DFT results

Calculations on cubic CaAg5 in F-43m with DFT (PBEsol) yield a volume of the conventional unit cell (24 atoms) of 461.5 Å³.
With DFT (PBEsol), we obtain for MnP-type platinum silicide a volume of the conventional unit cell (Z = 4) of 118.8 Å³.
With OFR2, we obtain for hexagonal scandium arsenide in P6_3/mmc a volume of the conventional unit cell of 82.81 Å³ and a number of atoms in the cell of 4.
With r2SCAN+rVV10, we obtain for TlIn2Ga2O6(AsO4) in R-3 a volume of the conventional unit cell (hexagonal axes, 96 atoms) of 1130 Å³.